Simulation summary

Sr2FeSbO6 [I4/m, No. 87] / GW (G₀W₀@r2SCAN) / theoretical bandgap energy 3.07 eV
AgAuSe [P2_1, No. 4] / r2SCAN+rVV10 / average Bader volume per Ag atom 19.2 Å^3 / average Bader volume per Au atom 23.7 Å^3 / average Bader volume per Se atom 25.0 Å^3
Ga3AlP2As2 [Fmm2, No. 42], biaxially strained by +1.5% in the (100) plane, cell otherwise fixed / HSE06 / average nearest-neighbor distance 2.418 Å / minimum distance from P to its nearest neighbors 2.403 Å / longest P–neighbour distance in the first coordination sphere 2.416 Å
Li2(BF4)F [I4_1/amd, No. 141] / r²SCAN / B–F nearest-neighbor distance 1.40 Å / Li–F nearest-neighbor distance 1.97 Å
IrCo4Al5 [P4/mmm, No. 123] / HSE06 / lowest optical phonon frequency at Γ (imaginary shown as negative) 90.96 1/cm
YTaN2 [R-3m, No. 166] / r²SCAN / DOS at the Fermi level (SOC included) 0.32 per eV per atom / cohesion energy calculated with SO coupling 6.84 eV/atom
MgTi2Ir2 [P4/mbm, No. 127] / r²SCAN / C11 238 GPa / C12 169 GPa / C13 102 GPa / C33 357 GPa / C44 44.5 GPa / C66 62.8 GPa
BaY2Zn6 [P6/mmm, No. 191] / r²SCAN / shortest Zn–Zn bond length 2.46 Å / Y–Zn nearest-neighbor distance 3.17 Å / Ba–Zn nearest-neighbor distance 3.27 Å
AgAlSeS [Cc, No. 9] / r²SCAN / hole effective mass at 13 degrees from the direction perpendicular to the bc plane 0.89 m₀ / b-axis hole effective mass 1.9 m₀ / hole mass 13° off the c-axis 2.5 m₀
Zr2RuAl3 [P6_3/mmc, No. 194] / r²SCAN / magnetic polarization J 0.058 T / spin polarisation at the Fermi level 46 %
ZrAuZn4 [P6/mmm], +1.6% biaxial strain in the (11-20) plane, other dimensions held / r²SCAN / lowest optical phonon frequency at Γ (imaginary shown as negative) 60.89 1/cm
Ag2Al2Te3Se [C2, No. 5] / r2SCAN + spin-orbit coupling / 900 K conductivity-to-relaxation-time ratio (undoped) 0.00029 ×10¹⁸ per Ω m s